Fe3AlNi2 (P3m1)
functional: r2SCAN
remark: another spin order may be lower
magnetic moment: 9.40 μB per formula unit

Lu4Ni2C4N (Pmm2)
functional: r2SCAN+rVV10
magnetic moment: 0.00 μB per formula unit